DFT results

Sr2NiIrO6 (Fm-3m); r²SCAN+U; mean spins with what they induce (Ni): 2 μB; mean spins with what they induce (Ir): 3 μB
V6MnFe (P4/mmm); r²SCAN; mean spins with what they induce (Mn): 1.75 μB; mean spins with what they induce (Fe): 1.63 μB
tetragonal Br$_2$CaEuH$_2$ (P4mm); r²SCAN+U; mean spins with what they induce (Eu): 6.99 μB
tetragonal Ca$_2$MnO$_4$ (I4$_1$/acd); r²SCAN; mean spins with what they induce (Mn): 2.94 μB